Simulation summary

| crystal | space group | functional | result |
|---|---|---|---|
| LiCaP | P-6m2 | MS2 | volume of the conventional unit cell (3 atoms) 59.51 Å³ |
| BaFe2O3(OH)2·7H2O | P-1 | r2SCAN+U+rVV10 | cell volume (Z = 2) 576.6 Å³ |
| cubic Ag2O | Pn-3m | DFT-LDA | unit cell volume 99.84 Å³; number of formula units Z 2; volume per atom 16.64 Å³ |
| Li2MnO2 | P-3m1 | rigid-ion Morse (force field) | unit cell volume 46.63 Å³; number of formula units Z 1 |
| BaSrPb2O6 | Imm2 | MACE-MPA-0 (machine-learned potential) | volume of the unit cell (20 atoms) 317.9 Å³ |
| Cu3MoAs2 | P-4m2 | DFT-LDA | cell volume 84.17 Å³; number of atoms in the cell 6 |
| VCr3Te6 | R-3 | GGA-PBE | unit cell volume (hexagonal axes) 756.4 Å³; number of formula units Z 3 |
| SnSi2 | I-4m2 | GFN1-xTB (tight binding) | unit cell volume (12 atoms) 301.6 Å³ |
| Os4Al3Si | P4/mmm | HSE | unit cell volume (Z = 1) 104.9 Å³ |
| VMn4Ru | C2 | r²SCAN | volume of the unit cell (Z = 2) 163.7 Å³ |
| 4H-SnSe2 | P6_3mc | optB86b-vdW | unit-cell volume (Z = 2) 157.0 Å³ |
| Rh4CuNiAl6 | C2/m | r²SCAN | unit cell volume 311.9 Å³; number of atoms in the cell 24 |
| Ca2TiSnO6 | P4/mmm | GGA-PBEsol | cell volume 122.0 Å³; number of atoms in the cell 10 |
| V6AlGe | Pm-3 | r2SCAN+rVV10 | volume of the unit cell 107.0 Å³; number of formula units Z 1 |
| Ba3Zr2O7 | I4/mmm | SCAN | volume of the unit cell (24 atoms) 385.0 Å³ |
| TaSn | I4/mmm | PET-MAD-S 1.6 (machine-learned potential) | volume of the unit cell (Z = 4) 179.1 Å³ |
| Ba2Ag2IBr5 | Cm | PET-OMat-S (machine-learned potential) | unit cell volume 734.5 Å³; number of formula units Z 2 |
| SrMgBeSb2 | P3m1 | r²SCAN | unit cell volume (5 atoms) 136.8 Å³ |
| Cu4Si3 | P-3m1 | r²SCAN | unit cell volume (Z = 11) 1093 Å³; volume per atom 14.20 Å³ |
| AlB2N3 | P3m1 | r²SCAN | cell volume (Z = 1) 44.30 Å³ |
| Sr4Ni4Sb3AsN2 | P1 | r²SCAN | unit cell volume (Z = 1) 294.9 Å³; volume per atom 21.06 Å³ |
| RbMgH2Cl | P4/mmm | vdW-DF2 | cell volume V 97.39 Å³; number of atoms in the cell 5 |
| La2CoAlO6 | R-3 | r²SCAN | unit cell volume (hexagonal axes, Z = 3) 327.3 Å³ |
| La4PbAsTe2 | P2/m | r2SCAN+rVV10 | conventional cell volume 267.3 Å³; number of formula units Z 1 |